DFT results

rVV10 predicts that PbVO3Cl (Pnma) has a volume of the unit cell of 389.3 Å³ and a number of formula units Z of 4. r²SCAN gives MnRuP (P-62m) a unit cell volume (Z = 3) of 120.2 Å³. r²SCAN gives CGeSi (P-3m1) a volume of the conventional unit cell (6 atoms) of 97.45 Å³ and a volume per atom of 16.24 Å³. GGA-PBE gives SnSi2 (Fm-3m) a conventional cell volume of 281.9 Å³ and a number of atoms in the cell of 12. GGA-PBE gives TiMoCu2 (Pmn21) a cell volume V of 112.3 Å³ and a number of formula units Z of 2. PET-MAD-S 1.6 (machine-learned potential) gives MoHfSiN (R3m) a volume of the conventional unit cell (hexagonal axes, Z = 3) of 164.7 Å³. GGA-PBEsol predicts that PdAg2Sn (Fm-3m) has a volume of the conventional unit cell of 277.2 Å³, a number of atoms in the cell of 16 and a volume per atom of 17.32 Å³. r²SCAN predicts that thallium(III) oxyfluoride (TlOF) (R-3m) has a unit-cell volume (hexagonal axes) of 238.9 Å³ and a number of formula units Z of 6. r²SCAN+D4 predicts that Bi2Ge4Se5S2 (Cm) has a volume of the unit cell of 642.2 Å³ and a number of atoms in the cell of 26. r²SCAN predicts that Mn5CoGe2 (Amm2) has a volume of the conventional unit cell (16 atoms) of 220.3 Å³. r²SCAN predicts that BaSF (C2/m) has a unit cell volume (Z = 4) of 273.7 Å³. PBE+D3(BJ) predicts that AuMg3 (P63/mmc) has a volume of the conventional unit cell of 146.7 Å³ and a number of formula units Z of 2.